Computed values

formula & symmetry & case & method & defect's formation energy in mid-gap, under the growth that favours it [eV] \\
\hline
TbTeI & Pmmn & $\mathrm{H_{i}}$ defect & the study of a defect (r2SCAN+rVV10, against HSE06's band edges) & 1.70 \\